Calculated properties

We ran r²SCAN+rVV10 on Bi1 Sb2 Se5 (No. 13) and found that its total spin moment is 0.00 μB per formula unit.

When Y2Sc4Si6O21 (C2) is calculated with r2SCAN meta-GGA, the total magnetic moment is 0.00 μB/formula unit.

When strontium zinc niobate (No. 164) is calculated with r2SCAN meta-GGA, the total magnetic moment is 0.00 μB/formula unit.

We ran r2SCAN meta-GGA on Al5SiAs4 (I-4) and found that its magnetic moment is 0.00 μB/formula unit.

When Cr2 F18 Na6 Ti1 (No. 150) is calculated with r2SCAN meta-GGA (remark: another spin order may be lower), the magnetic moment per formula unit is 4.00 μB.

When Fe1 S3 Sn1 (No. 160) is calculated with r²SCAN+rVV10 (remark: not the ground state), the total magnetic moment is 1.50 μB per formula unit.

We ran r2SCAN meta-GGA on Ba3 Hg3 Sb4 (No. 220) and found that its total spin moment per formula unit is 0.00 μB.

When VMo3Se5Te3 (P3m1) is calculated with HSE06 hybrid DFT (remark: another spin order may be lower), the total magnetic moment is 1.75 μB per formula unit.